KZnVCl6 (potassium zinc vanadium chloride) in No. 15 by r2SCAN+U+rVV10 → me* along b 15 m_0, electron effective mass along [100] 35 m_0
Na4Sc3RuO8 (sodium scandium ruthenium oxide) in No. 166 by r²SCAN → in-plane (ab) electron effective mass 8.5 m_0, me* along c 24 m_0